Compound; Symmetry; Theory; Remark; Result
CaCuSe2; P4/mmm; SevenNet-0 (machine-learned potential); -; "volume of the conventional unit cell 92.78 Å³; number of formula units Z 1"
BaZnMnO4; Fmm2; PET-OMat-S (machine-learned potential); -; "unit cell volume 402.8 Å³; number of atoms in the cell 28; volume per atom 14.39 Å³"
TiSi2N4; I-42d; MACE-MPA-0 (machine-learned potential); -; unit cell volume (Z = 4) 302.4 Å³
rock-salt ZrC; Fm-3m; MS-PBEl; -; volume of the unit cell (Z = 4) 104.6 Å³
Li2TiTeO6; P2/c; hybrid DFT (HSE06); -; "volume of the unit cell 209.4 Å³; number of formula units Z 2"
PbCdSe2; P-4m2; rVV10+SOC; -; "cell volume (Z = 2) 278.7 Å³; volume per atom 34.83 Å³"
ScInN2; P3m1; DFT (PBEsol); -; "unit cell volume 59.03 Å³; number of formula units Z 1; volume per atom 14.76 Å³"
mcconnellite (CuCrO2); -; DFT (PBE); not the ground state; "cell volume (hexagonal axes) 135.0 Å³; number of atoms in the cell 12"
LiTaIrAl; F-43m; DFT (r2SCAN); -; unit cell volume (16 atoms) 230.1 Å³
Ag3Cd2BiO6; C2/m; DFT (PBEsol); -; cell volume V (Z = 2) 372.8 Å³
LiGeBO4; I-4; DFT (PBE); -; cell volume V (Z = 2) 144.8 Å³
Mo2S3Se; P3m1; PBE+D3(BJ); -; "cell volume V (6 atoms) 106.9 Å³; volume per atom 17.82 Å³"
HfCu3S4; P-43m; r2SCAN+SOC; -; volume of the unit cell (Z = 1) 169.4 Å³
hcp Cd; P6_3/mmc; DFT (r2SCAN); -; "unit cell volume 43.70 Å³; number of atoms in the cell 2; volume per atom 21.85 Å³"
FeCo47Si23B; P1; DFT (r2SCAN); -; volume of the conventional unit cell (72 atoms) 749.5 Å³
Pd8Te; I4/mmm; r2SCAN+rVV10; -; unit cell volume (Z = 2) 276.3 Å³
ordered Mg0.5Zn0.5O; Pm; PBE+D3; -; cell volume (16 atoms) 194.8 Å³
Pb3SnZnTe5; R3m; PET-OMat-S (machine-learned potential); -; "volume of the unit cell (hexagonal axes) 996.5 Å³; number of formula units Z 3"
rock-salt ScSb; -; DFT (PBEsol); -; "cell volume 195.4 Å³; number of formula units Z 4"
Ge2Si7C; R3m; GFN1-xTB (tight binding); -; "unit cell volume (hexagonal axes) 604.6 Å³; number of formula units Z 3"
Li2CdSiSe4; I-4; r2SCAN+rVV10; -; "conventional cell volume 382.2 Å³; number of atoms in the cell 16"
wollastonite-type CaGeO3; -; DFT (r2SCAN); -; "cell volume V 437.0 Å³; number of atoms in the cell 30; volume per atom 14.57 Å³"
CsMnPdCl5; Imma; DFT (PBE); -; "unit-cell volume 1298 Å³; number of atoms in the cell 32"
AgSe3; I4/mmm; DFT (r2SCAN); -; "cell volume 169.8 Å³; number of atoms in the cell 8"